DFT results

Calculations on CaYAuGa (space group P4mm) with r²SCAN yield a reflectance at 450 nm of 48 %, a reflectance at 550 nm of 58 %, a reflectance at 633 nm of 62 % and a reflectance at 650 nm of 62 %.
Calculations on AuSn3Se4 (space group I4/mmm) with r2SCAN+rVV10 yield a reflectance at 450 nm of 60 %, a reflectance at 550 nm of 62 %, a reflectance at 633 nm of 63 % and a reflectance at 650 nm of 62 %.
With r²SCAN, we obtain for PaPdSi (space group P3m1) a reflectance at 450 nm of 51 %, a reflectance at 550 nm of 49 %, a reflectance at 633 nm of 58 % and a reflectance at 650 nm of 57 %.
Calculations on Ca8Mg2In (space group Imm2) with r²SCAN yield a reflectance at 450 nm of 62 %, a reflectance at 550 nm of 61 %, a reflectance at 633 nm of 65 % and a reflectance at 650 nm of 66 %.